First-principles data

Crystal; Symmetry; System; Method; Net moment [μB per atom]
YCo2B2; I4/mmm; -; r²SCAN; 0.00
Ba2GaSnTaON2; P4/nmm, tetragonal; -; r²SCAN; 0.00
manganese zinc gallium carbide Mn4ZnGaC2; P-6m2, hexagonal; (11-20) facet, 7.1 Å thick layer; BEEF-vdW; 1.02
intermetallic Hf3Co6Al2In; Immm, orthorhombic; -; HSEsol; 0.64
AlGeP; P3m1, trigonal; -; r²SCAN; 0.00
silver magnesium tin telluride Ag2MgSnTe4; I-42m, tetragonal; -; r2SCAN+rVV10; 0.00
intermetallic YRh5; P6/mmm, hexagonal; -; r²SCAN; 0.00
CrGeO4; P-421m, tetragonal; -; GGA-PBEsol; 0.33